Simulation summary

formula, space group, theory, result
Sr₄PS₂Cl, "I4/mmm, #139", r²SCAN+rVV10, formation energy -2.23 eV/atom
LaFeTeO₆, "P3̄1c, #163", r²SCAN+SOC, magnetic anisotropy constant 0.055 MJ/m³; magnetic anisotropy energy 0.042 meV per magnetic atom